| crystal | space group | system | functional | remark | result | measured |
|---|---|---|---|---|---|---|
| Zn2SiF8 | C2/m, no. 12 | O_F defect (2-fold site), 1/24 substitution | DD-RSH-CAM | - | theoretical energy of the lowest unoccupied state relative to the highest occupied state 8.894 eV; total magnetic moment per cell 1 Bohr magnetons; maximum site-projected spin moment 0.790 Bohr magnetons | - |
| FeScAlCrTe6 | Cm | - | r²SCAN+rVV10 | - | crystal density 5.19 g cm⁻³; energy relative to competing phases 70 meV/atom; energy of cohesion 3.73 eV/atom | - |
| YAu4Hg2 | I4/mmm, no. 139 | - | PET-OMAD-S (machine-learned potential) | - | C44 7.21 GPa; Hill-averaged Poisson ratio 0.422 | - |
| K2CaHgF6 | P2_1/c, no. 14 | - | DFT-r2SCAN | - | electron occupation of the 3p subshell per potassium atom 6.0; mean energy of the filled potassium 3p states measured from the valence band edge -10.38 eV; electron occupation of the 5d subshell per mercury atom 9.9; mean energy of the filled mercury 5d states measured from the valence band edge -3.45 eV; electron occupation of the 2p subshell per fluorine atom 5.8; mean energy of the filled fluorine 2p states measured from the valence band edge -1.77 eV | - |
| C24H40FeN2O4 | P-1, no. 2 | - | r²SCAN+rVV10 | - | distance between the nearest nitrogen and hydrogen atoms 1.04 Å; distance between the nearest hydrogen and carbon atoms 1.08 Å; distance between the nearest carbon and oxygen atoms 1.26 Å; C–C nearest-neighbor distance 1.42 Å; distance between the nearest iron and carbon atoms 2.02 Å | - |
| anticotunnite Mg2Si | - | - | DFT-r2SCAN | - | shear modulus 31.6 GPa; elastic modulus 80.7 GPa; Poisson ratio 0.28; crystal density 2.17 g cm⁻³; bulk modulus 59.6 GPa; AU 1.1 | Mg2Si (Fm-3m): shear modulus 47.6 GPa (Voigt average from measured stiffnesses), Poisson's ratio 0.18, density 1.94 g/cm³ (300 K), bulk modulus 55 GPa (Voigt average from measured stiffnesses); Mg2Si (antifluorite, Fm-3m): Young's modulus 120 GPa |
| CePrBr5 | P2_1/m, no. 11 | - | r²SCAN+rVV10 | - | me* (DOS) 5.9 m_0; effective density of states at the conduction band edge at 300 K 3.6e+20 per cm³; energy offset of the next same-spin conduction band 0.00 eV; separation between Ec↑ and Ec↓ 0.02 eV; hole mass 4.0 m_0; mh* (DOS) 3.2 m_0 | - |
| Na3Mg2H7 | I4/mmm, no. 139 | - | DFT-r2SCAN | - | EFG Vzz (Mg) 0.054 ×10²¹ V/m²; EFG asymmetry parameter η at the Mg site 0.00; magnitude of the Mg quadrupole coupling constant 0.258 MHz; highest pure quadrupole resonance frequency of magnesium 0.078 MHz | - |
| Ta2RuPt | P4/mmm, no. 123 | - | DFT-r2SCAN | - | imaginary part of the dielectric constant due to interband transitions at 0.5 eV 68; imaginary part of the dielectric constant due to interband transitions at 0.75 eV 21; imaginary part of the dielectric constant due to interband transitions at 1 eV 14; imaginary part of the dielectric constant due to interband transitions at 1.25 eV 11; imaginary part of the dielectric constant due to interband transitions at 1.5 eV 14; imaginary part of the dielectric constant due to interband transitions at 2 eV 22 | - |
| Mg2Te2O7 | Cm, no. 8 | - | DFT-r2SCAN | elastically unstable | elastic constant C11 202 GPa; elastic constant C12 52.9 GPa; elastic constant C13 54.8 GPa; elastic constant C22 115 GPa; elastic constant C23 32.7 GPa; elastic constant C33 135 GPa | - |
| RbHoS2 | R-3m | (11-20) surface, 4.0 Å film | DFT-PBEsol | not the ground state | maximum site-projected spin moment 3.812 Bohr magnetons | - |
| HfNbCSn | - | (10-10)-oriented film, film thickness ~8 Å | DFT-r2SCAN | - | density of states within about 0.2 eV of the Fermi energy 0.635 states/eV per atom | - |
| Na3Ni(AsO4)(CO3) | P21/m | - | r²SCAN+U | - | net spin moment 0.00 μB per atom | - |
| VMnGa5 | Cmmm | - | DFT-r2SCAN | - | electronic density of states at the Fermi level N(EF) 0.25 per eV per atom | - |
| MgPt6In | P4/mmm, no. 123 | - | DFT-r2SCAN | - | B0 213 GPa | - |
| CaAg2O4 | I41/a | interstitial Ca | r²SCAN with HSE06 band edges | further charges may be stable | ZPL energy for hole capture by the +1 charge state 1.27 eV; structural relaxation energy after a defect of charge +1 captures a hole 0.49 eV; luminescence peak if a centre of charge +1 captures a hole radiatively 0.79 eV; emission FWHM at 300 K for hole capture in charge state +1 0.39 eV | - |
| Co2(SeO3)F2 | Pnma, no. 62 | at T = 300 K | r²SCAN+U | - | median mean free path of heat carriers 33 nm; thermal-conductivity-weighted median phonon group velocity 2.8 km s⁻¹; median phonon lifetime (heat-carrying modes) 10 ps | - |
| Ta2VAu2 | I4/mmm | - | DFT-r2SCAN | - | volume-normalised absorption cross-section of a small spherical particle in water over 400–700 nm 10 μm²/μm³; volume-normalised absorption cross-section of a small spherical particle in water over 700–1350 nm 4.4 μm²/μm³ | - |
| Sr2HgO2Br2 | C2/m, no. 12 | - | DFT-r2SCAN | - | energy above the hull (EAH) 0.0 meV/atom; energy of cohesion 3.93 eV/atom; crystal density 5.71 g cm⁻³; formation energy with SOC -2.164 eV/atom | - |
| InGaAs2(001) [zincblende (100)] deposited on InP(100), lattice match 2 | - | - | r²SCAN+rVV10 | - | shortest interfacial contact distance 2.41 Å | - |
| monolayer BiOCl on Mo(110) | - | - | r²SCAN+rVV10 | the sheet didn't stay whole | unrelaxed W_sep 1.93 J/m^2; interlayer distance 2.34 Å; WF of the contact 4.65 eV; change in vacuum level upon adsorption of the 2D material -0.186 eV | - |
| NiRh5Se8 | F-43m, no. 216 | - | DFT-r2SCAN | elastically unstable | crystal density 7.46 g cm⁻³ | - |
| Au6CdBi | Pmm2, no. 25 | - | DFT-HSE06 | - | B0 108 GPa | - |
| ZrSe2 | P63mc | sheet, 4 layers | DFT (LDA) | doubtful: the gap is so narrow that the bands may be inverted | hole conductivity effective mass (directional harmonic mean) 0.171 m_0 | - |
| AlPS4 | P-42c | Mg on Al's site | r²SCAN+rVV10 with HSE06 band edges | - | no. of unpaired e⁻ (charge +1) 0.00; no. of unpaired e⁻ (charge 0) 1; no. of unpaired e⁻ (charge -1) 0.00 | - |
| Ta4GaC3 | P6_3/mmc, no. 194 | - | DFT-r2SCAN | - | electron occupation of the 5d subshell per tantalum atom 3.8; normalized first moment of the occupied Ta 5d projected density of states about EF -4.48 eV; electron occupation of the 4s subshell per gallium atom 1.1; normalized first moment of the occupied Ga 4s projected density of states about EF -7.08 eV; electron occupation of the 4p subshell per gallium atom 2.2; normalized first moment of the occupied Ga 4p projected density of states about EF -3.72 eV | - |
| Hf4GeC2Bi | P-6m2, no. 187 | - | DFT-r2SCAN | - | electron occupation of the 5d subshell per hafnium atom 3.0; electron occupation of the 4s subshell per germanium atom 1.4; normalized first moment of the occupied Ge 4s projected density of states about EF -8.76 eV; electron occupation of the 4p subshell per germanium atom 2.9; normalized first moment of the occupied Ge 4p projected density of states about EF -2.87 eV; electron occupation of the 2p subshell per carbon atom 3.3 | - |
| DyFe4Ge2 | P4_2/mnm, no. 136 | - | DFT-r2SCAN | - | electronic density of states at the Fermi level N(EF) 0.50 per eV per atom | - |
| CaLa4Ru | P2_1/m, no. 11 | 99Ru Mössbauer spectrum | DFT-r2SCAN | - | Ru Mössbauer isomer shift with respect to ruthenium metal 0.23 mm/s; Ru quadrupole coupling constant -0.48 mm/s; EFG Vzz (Ru) -6.19 ×10²¹ V/m²; EFG asymmetry parameter η at the Ru site 0.88 | - |
| Ti3TeO8 | P1 | - | DFT-r2SCAN | - | static dielectric constant ε0 9.6 | - |
| Na3Fe(PO4)2 | C2/c | - | r²SCAN+U shifted to the HSE06 gap | - | long-wavelength index of refraction 1.70; optical dielectric constant 2.88; real refractive index (589 nm) 1.74; long-wavelength Δn 0.035; birefringence at 589 nm 0.045; Abbe number Vd 23 | - |
| MnSiO3 | P2_1/c, no. 14 | - | LAK, Reuss's bound, as under hydrostatic pressure | - | B0 69 GPa | bulk modulus 102 GPa (clinopyroxene P21/c) |